Computed values

## Ba2CaPd3O6 (space group Fmmm, orthorhombic), substitutional samarium on the calcium site, in the growth limit that most favours this defect
r²SCAN with HSE06 band edges results
remark: further charges may be stable
formation energy with Fermi level at valence band top (charge +1): -0.67 eV
formation energy with Fermi level at valence band top (charge 0): 1.29 eV

## In2AlAs3 (space group I-4m2, tetragonal), arsenic self-interstitial, in the growth limit that most favours this defect
r²SCAN+rVV10 with HSE06 band edges results
formation energy with Fermi level at valence band top (charge +3): 2.40 eV
formation energy with Fermi level at valence band top (charge +2): 2.27 eV
formation energy with Fermi level at valence band top (charge +1): 2.37 eV
formation energy with Fermi level at valence band top (charge 0): 2.82 eV
formation energy with Fermi level at valence band top (charge -1): 4.01 eV
formation energy with Fermi level at valence band top (charge -2): 5.77 eV

## La2SiO4Se (space group Pbcm), N on O's site, site 8e at 0.45 0.23 0.62, in the growth that favours it most
r²SCAN with HSE06 band edges results
formation energy with Fermi level at valence band top (charge -1): 1.73 eV

## rock-salt LaP (space group Fm-3m), O on P's site, in the growth that favours it most
r²SCAN+rVV10 with HSE06 band edges results
formation energy with Fermi level at valence band top (charge +1): -0.04 eV
formation energy with Fermi level at valence band top (charge 0): 0.08 eV

## Rb2(OH)Br (space group P21/m, monoclinic), bromine-on-oxygen antisite defect, in the growth limit that most favours this defect
r²SCAN+rVV10 with HSE06 band edges results
formation energy with Fermi level at valence band top (charge +1): 0.47 eV
formation energy with Fermi level at valence band top (charge 0): 3.72 eV
formation energy with Fermi level at valence band top (charge -1): 7.39 eV

## RbKS (space group Pnma, orthorhombic), hydrogen interstitial, in the growth limit that most favours this defect
r²SCAN+rVV10 with HSE06 band edges results
formation energy with Fermi level at valence band top (charge +1): -0.39 eV
formation energy with Fermi level at valence band top (charge 0): 1.60 eV
formation energy with Fermi level at valence band top (charge -1): 4.31 eV

## alpha-SrSiO3 (space group C2/c), Sr vacancy, site 4c at 0.25 0.25 0, in the growth that favours it most
r²SCAN with HSE06 band edges results
remark: further charges may be stable
formation energy with Fermi level at valence band top (charge -1): 5.98 eV
formation energy with Fermi level at valence band top (charge -2): 8.41 eV

## Mg3(BO3)2 (space group Pnnm), N on O's site, site 4g at 0.25 0.68 0, in the growth that favours it most
r²SCAN with HSE06 band edges results
formation energy with Fermi level at valence band top (charge 0): 2.71 eV
formation energy with Fermi level at valence band top (charge -1): 5.65 eV

## ScSbSe3 (space group R3m, rhombohedral), antimony self-interstitial, in the growth limit that most favours this defect
r²SCAN+rVV10 with HSE06 band edges results
remark: further charges may be stable
formation energy with Fermi level at valence band top (charge -1): 2.95 eV
formation energy with Fermi level at valence band top (charge -2): 3.70 eV
formation energy with Fermi level at valence band top (charge -3): 5.31 eV

## MgZnSe2 (space group P-4m2, tetragonal), selenium self-interstitial, in the growth limit that most favours this defect
r²SCAN+rVV10 with HSE06 band edges results
remark: further charges may be stable
formation energy with Fermi level at valence band top (charge -2): 7.22 eV

## Cs2Te3 (space group Cmc21), interstitial H, in the growth that favours it most
r²SCAN+rVV10 with HSE06 band edges results
formation energy with Fermi level at valence band top (charge +1): 0.68 eV
formation energy with Fermi level at valence band top (charge 0): 1.42 eV
formation energy with Fermi level at valence band top (charge -1): 2.47 eV

## Ca4NiO6 (space group R-3c, rhombohedral), substitutional neodymium on the calcium site, defect on 18e at 0.37, 0, 0.25, at the chemical potentials of the phases the host would decompose to
r²SCAN with HSE06 band edges results
remark: further charges may be stable
formation energy with Fermi level at valence band top (charge +1): -1.43 eV
formation energy with Fermi level at valence band top (charge 0): 0.69 eV